Computed values

Task: estimate the HSE06+BSE result for LiN3 (space group R-3m).
Answer: binding energy E_bind of the lowest momentum-direct exciton 3.369 eV

Task: estimate the r2SCAN result for Np2Tc3Ge4 (space group P21/c, #14).
Answer: m(Np) 3.51 μ_B